Simulation summary

Formula; Space group; Functional; Remark; Exciton binding energy (lowest direct state) [eV]; Photon energy of the first optically allowed exciton resonance [eV]
MgV2O6; P-31m; G0W0+BSE; -; 0.582; 2.402
ULi2O4; I4/mmm, no. 139; HSE06+BSE; doubtful; 1.799; 3.368